DFT results

r2SCAN meta-GGA gives a neutral O-site vacancy (V(O)) in CdIr2O6 (P-31m) (oxygen chemical potential at its upper limit) a formation energy of 2.86 eV.
HSE06 hybrid DFT predicts that a neutral Sc-site vacancy (V(Sc)) (14-fold site) in Sc3Pt4In (R-3m) (vs. pure elements, 32 atoms/cell) (remark: doubtful: it includes the strain energy of another functional's geometry) has a formation energy of 3.55 eV.
HSE06 hybrid DFT predicts that a neutral S-site vacancy (V(S)) (site 3 of 4) in Mg3Cd3S4Te2 (Cm) (vs. pure elements, 36 atoms/cell) (remark: doubtful: it includes the strain energy of another functional's geometry) has a formation energy of 3.02 eV.
r2SCAN meta-GGA predicts that a neutral Pt-site vacancy (V(Pt)) in MgPt5As (P4/mmm) (Wyckoff 4i, x = 0, y = 0.5, z = 0.28, platinum-rich growth) has a formation energy of 1.14 eV.
r²SCAN+rVV10 gives a neutral S vacancy in WSeS (P-3m1) (site 2d at 1/3 2/3 0.82, S-rich) a formation energy of 3.59 eV.
r2SCAN meta-GGA gives a neutral Li-site vacancy (V(Li)) in trigonal LiNbO3 (lithium chemical potential at its upper limit) a formation energy of 5.65 eV.
r2SCAN meta-GGA predicts that a neutral Co-site vacancy (V(Co)) in Co2Al5 (P6_3/mmc) (2c site (1/3, 2/3, 0.25), Co-rich conditions) has a formation energy of 1.23 eV.
vdW-DF2 predicts that a neutral Pt-site vacancy (V(Pt)) (site 3 of 3) in Y2Pt4NiAl3 (P-4m2) (vs. pure elements, 30 atoms/cell) (remark: doubtful: it includes the strain energy of another functional's geometry) has a formation energy of 1.56 eV.
DFT-LDA predicts that a neutral Sb antisite on the In site (Sb(In)) in ordered In0.25Ga0.75P0.75Sb0.25 (Pmm2) (vs. pure elements, 32 atoms/cell) (remark: doubtful: it includes the strain energy of another functional's geometry) has a formation energy of 1.38 eV.
DFT (PBEsol) predicts that a neutral Ga-site vacancy (V(Ga)) (site 2 of 2) in Ga2B3N5 (Cm) (vs. pure elements, 30 atoms/cell) (remark: doubtful) has a formation energy of 4.90 eV.
DFT (PBEsol) gives a neutral Ga antisite on the Fe site (Ga(Fe)) (next to 6 Co and 2 Fe) in Fe3Co3Ga2 (Pmmm) (vs. pure elements, 32 atoms/cell) a formation energy of -0.58 eV.
PET-OMat-S (machine-learned potential) gives a neutral Se-site vacancy (v(Se)) in RbVSe2 (Fddd) (vs. pure elements, 32 atoms/cell) a formation energy of 3.37 eV.
HSE06 hybrid DFT predicts that a neutral Nb antisite on the Co site (Nb(Co)) in NbCoAl5 (P4/mmm) (vs. pure elements, 28 atoms/cell) (remark: doubtful: it includes the strain energy of another functional's geometry) has a formation energy of 3.02 eV.
r2SCAN meta-GGA predicts that a neutral Rh-site vacancy (V(Rh)) in Ti4Rh3 (R-3) (rhodium chemical potential at its upper limit) has a formation energy of 2.27 eV.
r²SCAN+U gives a neutral Fe-site vacancy (V(Fe)) in hematite (Fe2O3) (iron chemical potential at its upper limit) a formation energy of 7.17 eV.
PET-OMAD-S (machine-learned potential) predicts that a neutral Ta-site vacancy (V(Ta)) in TaW6Al (P4/mmm) (vs. pure elements, 32 atoms/cell) has a formation energy of 3.93 eV.